DFT results

Within LDA, Mg2Ir2Ga3 [C2/m, No. 12] ((001)-plane biaxial strain: +2.4%) is found to have an electronic density of states near the Fermi level (within about 0.2 eV) of 0.390 states/eV per atom.
The (100) surface plane of Ni2MnGa [I4/mmm, No. 139] (t_film = 7.5 Å) was studied in GGA-PBEsol, where its electronic density of states near the Fermi level (within about 0.2 eV) equals 0.716 states/eV per atom, its spin polarization near EF equals -13.37 % and its max. atomic spin moment ms equals 3.665 μ_B.
Within GGA-PBEsol, SrY3Mg4 [P4/mmm] (on the lattice of SrCa3Mg4) is found to have an electronic density of states near the Fermi level (within about 0.2 eV) of 1.239 states/eV per atom, a Voigt–Reuss–Hill shear modulus of 16.02 GPa, a VRH-averaged elastic modulus E of 39.55 GPa, a c11 of 56.84 GPa, a c12 of -2.48 GPa and a c13 of 19.93 GPa.
Within r²SCAN, ZrGa2-type TiAl2 ((100)-plane biaxial strain: -2%) is found to have an electronic density of states near the Fermi level (within about 0.2 eV) of 0.412 states/eV per atom, a strain energy of 9.871 meV/atom and an average in-plane stress (tensile positive) of -5.244 GPa.